DFT results

DFT-HSE06 gives Sc<sub>3</sub>Zr in P4/mmm a density of states within about 0.2 eV of the Fermi level of 0.938 states/eV per atom and a mean Fermi velocity of 3.567 10⁵ m/s.

DFT-HSE06 gives Pd<sub>6</sub>AuSb<sub>2</sub>(010) in C2/m (4.1 Å film) (remark: doubtful: it includes the strain energy of another functional's geometry) a surface energy of 1.07 J/m².

DFT-r2SCAN predicts that Zr<sub>2</sub>FePd in P4/mmm has a shear modulus of 36.7 GPa, a Young's modulus of 101 GPa, a Poisson ratio of 0.37, a density of 8.12 g/cm³, a hydrostatic bulk modulus of 131 GPa and a universal anisotropy index of 0.37.

r²SCAN+U gives BaSrMn<sub>2</sub>O<sub>6</sub> in P6<sub>3</sub>/mmc (at 300 K) a cubic forces at classical thermal displacements percent of harmonic of 15, a four phonon percent of heat carrying phonons scattering of 14 and a tunnelling percent of conductivity of 9.

r²SCAN+U predicts that FeIn<sub>2</sub>AlO<sub>6</sub> in R3 has an energy of formation of -2.19 eV per atom.

DFT-r2SCAN predicts that Sc3As2 in Pnma has a rms displacement along one axis at 0 K (Sc) of 0.046 Å and a rms displacement along one axis at 0 K (As) of 0.040 Å.

r²SCAN+rVV10 gives C<sub>14</sub>H<sub>10</sub>F<sub>2</sub>O<sub>4</sub>S<sub>2</sub> in P-1 a mean electron mass of 13.00 electron masses.

r²SCAN + SOC predicts that holes in CaAl<sub>2</sub>Ge<sub>2</sub>O<sub>8</sub> in P-3 (remark: The holes are so heavy that they may hop rather than move in bands, which the calculation assumes) has a Seebeck coefficient at 300 K (doping 1e+18 per cm³) of 774 μV/K, a Seebeck coefficient at 300 K (doping 1e+19 per cm³) of 576 μV/K, a Seebeck coefficient at 300 K (doping 1e+20 per cm³) of 377 μV/K and a Seebeck coefficient at 300 K (doping 1e+21 per cm³) of 178 μV/K.

DFT-PBEsol predicts that MnTh<sub>2</sub>N<sub>4</sub> in I4/mmm has a density of 10.89 g/cm³, an energy above competing phases of -37 meV/atom and a states at Fermi level of 0.08 per eV per atom.

r²SCAN+rVV10 predicts that LaZn<sub>5</sub>(0001) [P6/mmm]/NaCl(100) [Fm-3m] (remark: this method failed a lab check: work of separation) has a work of separation of 0.377 J/m².

r²SCAN shifted to the HSE06 gap gives strontium hydride bromide in P4/nmm a refractive index at long wavelengths of 1.89, an electronic permittivity of 3.57, a refractive index at 589 nm of 1.93, a birefringence at long wavelengths of 0.000, a birefringence at 589 nm of 0.004 and a Abbe number of 30.

vdW-DF2 predicts that BaV<sub>2</sub>O<sub>6</sub>·H<sub>2</sub>O in P2<sub>1</sub>2<sub>1</sub>2<sub>1</sub> has a bulk modulus of 33 GPa.

DFT-r2SCAN gives LaMgAg<sub>4</sub>Zn<sub>2</sub> in R-3m an energy of formation of -0.15 eV per atom.

DFT-r2SCAN gives Sr3Ru2O7 in Ccce (at 300 K) a cubic forces at classical thermal displacements percent of harmonic of 17, a four phonon percent of heat carrying phonons scattering of 19 and a tunnelling percent of conductivity of 35.

DFT-PBEsol gives Cd<sub>3</sub>Se<sub>2</sub>Te(010) in Fdd2 (6.6 Å film) a surface electron affinity of 4.01 eV.

r²SCAN + SOC gives Sr3CaTe4 in Cmmm a undoped Seebeck coefficient with scattering by density of states (900 K) of -194 μV/K.

DFT-r2SCAN gives MnNi4Pt in Cmmm an absorption of a small sphere in water (400 to 700 nm) of 14 μm²/μm³ and an absorption of a small sphere in water (700 to 1350 nm) of 4.0 μm²/μm³.

r²SCAN with HSE06 band edges predicts that InAs(100) covered by Zr<sub>5</sub>Si<sub>3</sub> (remark: this method failed a lab check: a barrier's change between two contacts on one III–V crystal; this method failed a lab check: a barrier's change between two nitrides or other such compounds on Si or Ge) has an electron barrier of -0.24 eV and a hole barrier of 0.49 eV.

AMSET without the carriers' screening of phonons (r²SCAN's bands fitted to HSE06's, with spin-orbit coupling) predicts that ternary skutterudite Rh<sub>2</sub>Ge<sub>3</sub>S<sub>3</sub> in R-3 has a share of polar phonons in the pure crystal's scattering of holes at 600 K of 98 %, a ratio of the best axis's peak power factor with holes at 600 K by AMSET to the worst axis's at that doping of 1.2, a peak power factor with holes at 600 K by AMSET along the best axis of 12.2 μW/(cm K²), a conductivity with 10¹⁹ holes per cm³ at 600 K by AMSET of 153 S/cm and a mobility with 10¹⁹ holes per cm³ at 600 K by AMSET of 95 cm²/(V s).

DFT-r2SCAN gives Mn<sub>3</sub>Co<sub>5</sub>RuBi<sub>3</sub> in Imm2 a density of 11.19 g/cm³, a mean distance to the nearest neighbour of 2.643 Å, a lattice constant a of 4.355 Å, a lattice constant b of 13.09 Å, a lattice constant c of 6.179 Å and a mean distance from Ru to its 8 nearest neighbours of 2.706 Å.

DFT-r2SCAN gives HfPd<sub>7</sub>As<sub>2</sub> in I4/mmm a bulk modulus of 162 GPa.

r²SCAN+rVV10 gives ZrS2Br2 in P-1 a hole mass (at 21° from [01−1]) of 1.1 m_e, a hole mass (at 16° from a) of 2.1 m_e and a hole mass (at 9° from [1−1−1]) of 12 m_e.

DFT-r2SCAN predicts that a random alloy of Y<sub>5</sub>Ge<sub>0.75</sub>Sn<sub>2.25</sub> in P6<sub>3</sub>/mcm has a volume of 27.8 Å³ per atom.

DFT-r2SCAN predicts that La<sub>3</sub>CuSiS<sub>7</sub> in P6<sub>3</sub> has an energy above hull of 0.0 meV/atom, a cohesive energy of 5.32 eV/atom and a density of 4.48 g/cm³.